Simulation summary

Calculations on the (112̄0) face of lanthanum nickel titanium oxide La₂NiTiO₆ in R3̄ (11.1 Å slab) with r2SCAN+rVV10 (remark: not the ground state) yield a surface ionization energy of 5.42 eV.

Calculations on the strontium palladium bromide SrPdBr₆ in R3̄ with r2SCAN (remark: doubtful: two programs disagree under PBEsol) yield a hole mass (harmonic mean over directions) of 3.941 m_e, a Poisson's ratio (Hill average) of 0.337 and a longitudinal speed of sound in a polycrystal of 2.811 km/s.

Calculations on Nb₂V₃Ir intermetallic in P6₃/mmc with r2SCAN yield a mean interband ε2 from 800 to 2500 nm of 49.

Calculations on LaMg3Ga2 in Immm with r2SCAN yield an absorption of a small sphere in water (400 to 700 nm) of 13 μm²/μm³ and an absorption of a small sphere in water (700 to 1350 nm) of 3.5 μm²/μm³.

Calculations on a N vacancy (VN) in magnesium titanium nitride MgTiN₂ in R3̄m (defect formation energy minimized over growth conditions) with r2SCAN with HSE06 band edges (remark: further charges may be stable; By its imaginary polar vibration the perfect crystal would distort at 0 K, and these numbers are for the undistorted form) yield a formation energy with Fermi level in mid gap of -0.69 eV.

With r2SCAN+rVV10, we obtain for AuSbTe₂ in R3̄m a width of hyperbolic range of 0.00 eV and a mean interband ε2 from 800 to 2500 nm of 62.

Calculations on a film of WN(0001) [P6̄m2] on CdF₂(111) [Fm3̄m] with r2SCAN+rVV10 with HSE06 band edges (remark: this method failed a lab check: a barrier's change between two metals on one substrate) yield an electron barrier of 0.516 eV and a hole barrier of 4.71 eV.

Calculations on the Ru₃Ni/ZrO₂ interface with r2SCAN (remark: a learned potential made the glass; this method failed a lab check: effective work function on HfO₂) yield an effective work function of 4.468 eV.